r²SCAN with HSE06 band edges predicts that Ca<sub>Dy</sub> in bixbyite Dy<sub>2</sub>O<sub>3</sub> (site 8a at 0 0 0, in the growth that favours it most) (remark: further charges may be stable) has a defect formation energy ΔH<sub>D</sub>,q (q = +1, E<sub>F</sub> = E<sub>V</sub>) of 1.74 eV, a defect formation energy ΔH<sub>D</sub>,q (q = 0, E<sub>F</sub> = E<sub>V</sub>) of 1.55 eV and a defect formation energy ΔH<sub>D</sub>,q (q = -1, E<sub>F</sub> = E<sub>V</sub>) of 2.53 eV. r²SCAN with HSE06 band edges predicts that interstitial Hf in HfV2O7 in Pa-3 (in the growth that favours it most) (remark: further charges may be stable) has a defect formation energy ΔH<sub>D</sub>,q (q = +4, E<sub>F</sub> = E<sub>V</sub>) of -7.67 eV, a defect formation energy ΔH<sub>D</sub>,q (q = +3, E<sub>F</sub> = E<sub>V</sub>) of -5.33 eV, a defect formation energy ΔH<sub>D</sub>,q (q = +2, E<sub>F</sub> = E<sub>V</sub>) of -2.62 eV and a defect formation energy ΔH<sub>D</sub>,q (q = +1, E<sub>F</sub> = E<sub>V</sub>) of 0.40 eV. r²SCAN+rVV10 with HSE06 band edges gives Se vacancy in Ba5Se4S in Immm (site 4j at 0.5 0 0.3, in the growth that favours it most) (remark: further charges may be stable) a defect formation energy ΔH<sub>D</sub>,q (q = +2, E<sub>F</sub> = E<sub>V</sub>) of -3.89 eV, a defect formation energy ΔH<sub>D</sub>,q (q = +1, E<sub>F</sub> = E<sub>V</sub>) of -2.34 eV and a defect formation energy ΔH<sub>D</sub>,q (q = 0, E<sub>F</sub> = E<sub>V</sub>) of 0.43 eV. r²SCAN+rVV10 with HSE06 band edges gives Cl<sub>F</sub> in monoclinic C<sub>20</sub>H<sub>4</sub>F<sub>10</sub>O<sub>6</sub> in P2<sub>1</sub>/c (site 4e at 0.1 0.03 0.67, in the growth that favours it most) a defect formation energy ΔH<sub>D</sub>,q (q = 0, E<sub>F</sub> = E<sub>V</sub>) of 0.08 eV.